Crystal, Functional, Valence offset (film less substrate) [eV], Conduction offset (film less substrate) [eV], experiment
SnO(001)/hexagonal GaN(11-20) interface, r2SCAN+rVV10 with HSE06 band edges, 1.18, -1.78, -
"GaAs(100)/ZnSe(100) interface, fit 2", r2SCAN+rVV10 with HSE06 band edges, 0.613, -0.423, "the interface of GaAs with ZnSe: valence band offset = 1.05 eV (in size, (110) face, non-polar interface, XPS core levels), conduction band offset = 0.05 eV (in size, crystalline ZnSe on GaAs(100), photoemission)"
AlN(10-10)/NaH(100) interface, r2SCAN+rVV10 with HSE06 band edges, 1.36, 2.10, -
ZnAl2Te4(100)/hexagonal ZnS(10-10) [4H polytype] interface, r2SCAN+rVV10 with HSE06 band edges, 0.199, -1.05, -